We ran PBEsol on BaSrCl4 (P4/mmm) (1 + 1 superlattice) and found that its optical anisotropy Δn (n_e − n_o) is 0.005.